With GGA-PBEsol, we obtain for Sr2GaSbO6 in I4/m a volume of the conventional unit cell (20 atoms) of 244.6 Å³ and a volume per atom of 12.23 Å³. Calculations on RbScTe<sub>2</sub> in P6<sub>3</sub>/mmc with r²SCAN yield a cell volume V of 275.1 Å³ and a number of formula units Z of 2. Calculations on ZnNi3 in I4/mmm with PET-OMat-S (machine-learned potential) yield a unit cell volume (8 atoms) of 90.74 Å³ and a volume per atom of 11.34 Å³. Calculations on O<sub>4</sub>SiTi in Cmmm with GGA-PBE yield a volume of the unit cell (12 atoms) of 112.3 Å³.